crystal & symmetry & theory & result & observed \\
\hline
NaBH4 & Cc & PBE & energy relative to the most stable decomposition products 7 meV atom⁻¹ & - \\
NiFeF6 & P4/m & r2SCAN+U & energy relative to the most stable decomposition products 39 meV atom⁻¹ & - \\
NaMn2CuAs2 & I41md & r2SCAN & energy relative to the most stable decomposition products 30 meV atom⁻¹ & - \\
Sr2(BH4)I3 & Pm & r2SCAN & energy relative to the most stable decomposition products 7 meV atom⁻¹ & - \\
Tc6RuRh & Amm2 & r2SCAN & energy relative to the most stable decomposition products 28 meV atom⁻¹; density of states at the Fermi level 0.91 per eV per atom & - \\
Ti3Co5Ga2Al & P3m1 & PBE & energy relative to the most stable decomposition products 15 meV atom⁻¹ & - \\
CaPbTi2O6 & Amm2 & r2SCAN & energy relative to the most stable decomposition products 13 meV atom⁻¹ & - \\
Ni2SbTe2 & R3m & r2SCAN+rVV10 & energy relative to the most stable decomposition products 5 meV atom⁻¹; density of states at the Fermi level 0.46 per eV per atom & - \\
Pb2CrWO6 & I4mm & r2SCAN+U & energy relative to the most stable decomposition products 75 meV atom⁻¹ & - \\
Ta3I4Cl3 & Pa-3 & rev-vdW-DF2 & energy relative to the most stable decomposition products 8 meV atom⁻¹ & - \\
Cs4Au3I13 & Im-3 & r2SCAN+rVV10 & energy relative to the most stable decomposition products 14 meV atom⁻¹ & - \\
HfCuSiAs & P4/nmm & r2SCAN & energy relative to the most stable decomposition products 12 meV atom⁻¹; density of states at the Fermi level 0.15 per eV per atom & - \\
CaSe & P63/mmc & r2SCAN & energy relative to the most stable decomposition products 157 meV atom⁻¹; cohesive energy 4.47 eV/atom & CaSe (Fm-3m): cohesive energy = 185 kcal/mol \\
CoPd2Be3 & P4/mmm & r2SCAN & energy relative to the most stable decomposition products 25 meV atom⁻¹; density of states at the Fermi level 0.25 per eV per atom & - \\
InAlP2 & P1 & r2SCANh & energy relative to the most stable decomposition products 14 meV atom⁻¹ & - \\
NaCuFe2S4 & Pc & r2SCAN & energy relative to the most stable decomposition products 21 meV atom⁻¹ & - \\
BaGe2S5 & Fd-3m & r2SCAN & energy relative to the most stable decomposition products -10 meV atom⁻¹ & - \\
NiFeO(AsO4) & P4122 & r2SCAN+U & energy relative to the most stable decomposition products 32 meV atom⁻¹ & - \\
PbAl3Te4 & P-3m1 & r2SCAN+rVV10 & energy relative to the most stable decomposition products 67 meV atom⁻¹ & - \\
Mn2InO4 & Imma & r2SCAN+rVV10 & energy relative to the most stable decomposition products 60 meV atom⁻¹ & - \\
U5P2S3 & R-3m & r2SCAN & energy relative to the most stable decomposition products 14 meV atom⁻¹; cohesive energy 5.90 eV/atom; density of states at the Fermi level 0.76 per eV per atom & - \\
rock-salt InAs & - & PBE & energy relative to the most stable decomposition products 201 meV atom⁻¹ & - \\
Na2Ca3AuSb3 & Amm2 & HSE06 & energy relative to the most stable decomposition products 9 meV atom⁻¹ & - \\
Cs3NiO2(O2)2 & P1 & r2SCAN+U & energy relative to the most stable decomposition products 13 meV atom⁻¹ & - \\